{"formula": "cubic spinel Ge3N4", "xc": "DFT-r2SCAN", "average volume per atom [A^3/atom]": 9.9}
{"formula": "monoclinic Au3I2Br", "sg": "C2/m", "xc": "optB86b-vdW", "average volume per atom [A^3/atom]": 31.9}